| Compound | Symmetry | Functional | Unit cell volume (12 atoms) [Å³] |
|---|---|---|---|
| cubic YbAgSb | F-43m, No. 216 | PET-OMat-S (machine-learned potential) | 302.1 |